Computed values

Task: estimate the DFT (PBEsol) result for MgZnO2 (R-3m).
Answer: ΔE relative to Pmmn 0.97 meV/atom